Computed values

compound, space group, method, calculated band gap [eV]
Zn₂AgAu₂Ba, P3̄m1, PBEsol+D3, 0.00
W2GeSi3, Cm, DFT (PBEsol), 0.00